When Rb4EuI6 (R-3c, #167) is calculated with r²SCAN+rVV10, the Js is 0.16 T.
When double perovskite Sr2MgReO6 is calculated with r2SCAN meta-GGA, the Js is 0.095 T and the spin polarization at the Fermi level is 100 %.
We ran r²SCAN+U on Rb2CeCu3F12 (R-3m, #166) and found that its Js is 0.041 T.
We ran r²SCAN+U on Ca2CuF6 (Cmce, #64) and found that its Js is 0.10 T.